First-principles data

When cesium bismuth copper telluride (CsBiCuTe3) in P21/m, no. 11 is calculated with r2SCAN+rVV10, the plasma energy is 1.70 eV, the rms Fermi velocity ⟨v_F²⟩^(1/2) is 2.91 ×10⁵ m/s, the figure of merit ρ0λ is 54.0 ×10⁻¹⁶ Ω m², the ωp,min is 0.29 eV, the maximum plasma frequency is 2.30 eV and the product of bulk resistivity and mean free path (ρ0λ) along the optimal axis is 32.6 ×10⁻¹⁶ Ω m².
When the Ca-Sc-Au-Ga compound CaScAu4Ga2 in R-3m, no. 166 is calculated with DFT (r2SCAN), the plasma energy is 5.62 eV, the rms Fermi velocity ⟨v_F²⟩^(1/2) is 7.95 ×10⁵ m/s, the figure of merit ρ0λ is 12.9 ×10⁻¹⁶ Ω m², the ωp,min is 4.53 eV, the maximum plasma frequency is 6.09 eV and the product of bulk resistivity and mean free path (ρ0λ) along the optimal axis is 11.2 ×10⁻¹⁶ Ω m².
We ran DFT (r2SCAN) on Fe2Pd6Pt in P21/c and found that its plasma energy is 3.61 eV, its rms Fermi velocity ⟨v_F²⟩^(1/2) is 3.60 ×10⁵ m/s, its figure of merit ρ0λ is 18.0 ×10⁻¹⁶ Ω m², its ωp,min is 3.16 eV, its maximum plasma frequency is 4.22 eV and its product of bulk resistivity and mean free path (ρ0λ) along the optimal axis is 14.0 ×10⁻¹⁶ Ω m².
When La6RhIrIn2 in R-3 is calculated with DFT (r2SCAN), the plasma energy is 2.66 eV, the rms Fermi velocity ⟨v_F²⟩^(1/2) is 3.32 ×10⁵ m/s, the figure of merit ρ0λ is 24.8 ×10⁻¹⁶ Ω m², the ωp,min is 2.63 eV, the maximum plasma frequency is 2.71 eV and the product of bulk resistivity and mean free path (ρ0λ) along the optimal axis is 24.6 ×10⁻¹⁶ Ω m².
When the Ta-W-Mo-Mn compound TaWMoMn in F-43m, no. 216 is calculated with DFT (r2SCAN), the plasma energy is 3.28 eV, the rms Fermi velocity ⟨v_F²⟩^(1/2) is 4.22 ×10⁵ m/s and the figure of merit ρ0λ is 21.4 ×10⁻¹⁶ Ω m².
When the Co-Ni-Al compound Co5Ni3Al18 in Cm, no. 8 is calculated with DFT (r2SCAN), the plasma energy is 3.38 eV, the rms Fermi velocity ⟨v_F²⟩^(1/2) is 5.65 ×10⁵ m/s, the figure of merit ρ0λ is 25.4 ×10⁻¹⁶ Ω m², the ωp,min is 2.33 eV, the maximum plasma frequency is 4.29 eV and the product of bulk resistivity and mean free path (ρ0λ) along the optimal axis is 16.0 ×10⁻¹⁶ Ω m².
When the Y-Rh-Ag compound Y3RhAg2 in Cmmm, no. 65 is calculated with DFT (r2SCAN), the plasma energy is 4.49 eV, the rms Fermi velocity ⟨v_F²⟩^(1/2) is 5.19 ×10⁵ m/s, the figure of merit ρ0λ is 13.3 ×10⁻¹⁶ Ω m², the ωp,min is 4.21 eV, the maximum plasma frequency is 4.67 eV and the product of bulk resistivity and mean free path (ρ0λ) along the optimal axis is 12.4 ×10⁻¹⁶ Ω m².
We ran DFT (r2SCAN) on the Ba-Cu-Sn compound BaCu2Sn2 in P4/nmm, no. 129 and found that its plasma energy is 5.02 eV, its rms Fermi velocity ⟨v_F²⟩^(1/2) is 7.11 ×10⁵ m/s, its figure of merit ρ0λ is 14.2 ×10⁻¹⁶ Ω m², its ωp,min is 3.73 eV, its maximum plasma frequency is 5.55 eV and its product of bulk resistivity and mean free path (ρ0λ) along the optimal axis is 11.7 ×10⁻¹⁶ Ω m².
We ran r2SCAN+rVV10 on PtCrTe4 in P2/m and found that its plasma energy is 3.23 eV, its rms Fermi velocity ⟨v_F²⟩^(1/2) is 5.70 ×10⁵ m/s, its figure of merit ρ0λ is 28.8 ×10⁻¹⁶ Ω m², its ωp,min is 2.48 eV, its maximum plasma frequency is 3.85 eV and its product of bulk resistivity and mean free path (ρ0λ) along the optimal axis is 20.8 ×10⁻¹⁶ Ω m².
We ran DFT (r2SCAN) on ZrTi3Ni12 in P4/mmm and found that its plasma energy is 2.29 eV, its rms Fermi velocity ⟨v_F²⟩^(1/2) is 3.57 ×10⁵ m/s, its figure of merit ρ0λ is 45.3 ×10⁻¹⁶ Ω m², its ωp,min is 1.81 eV, its maximum plasma frequency is 2.50 eV and its product of bulk resistivity and mean free path (ρ0λ) along the optimal axis is 38.1 ×10⁻¹⁶ Ω m².
We ran DFT (r2SCAN) on Sr3Pt7Cu2 in R-3m and found that its plasma energy is 3.19 eV, its rms Fermi velocity ⟨v_F²⟩^(1/2) is 3.84 ×10⁵ m/s, its figure of merit ρ0λ is 19.9 ×10⁻¹⁶ Ω m², its ωp,min is 2.38 eV, its maximum plasma frequency is 3.53 eV and its product of bulk resistivity and mean free path (ρ0λ) along the optimal axis is 17.2 ×10⁻¹⁶ Ω m².
We ran DFT (r2SCAN) on niobium platinum germanide (NbPtGe) in Pnma, no. 62 and found that its plasma energy is 2.70 eV, its rms Fermi velocity ⟨v_F²⟩^(1/2) is 2.85 ×10⁵ m/s, its figure of merit ρ0λ is 20.8 ×10⁻¹⁶ Ω m², its ωp,min is 2.57 eV, its maximum plasma frequency is 2.82 eV and its product of bulk resistivity and mean free path (ρ0λ) along the optimal axis is 18.5 ×10⁻¹⁶ Ω m².